DFT results

AM05 run on Co2Cu2InTl intermetallic (P-6m2, no. 187) (remark: another spin order may be lower) finished: net magnetic moment = 2.41 μB/formula unit
r2SCAN run on Mn2Pd5Au5 (C2/m) finished: net magnetic moment = 9.39 μB per formula unit
r2SCANh run on Sr24W7TeO48 (P-1, no. 2) finished: magnetic moment = 0.00 μB/formula unit
r2SCAN run on Na2Mg2Si2O7 (P-31m, no. 162) finished: net magnetic moment = 0.00 μB per formula unit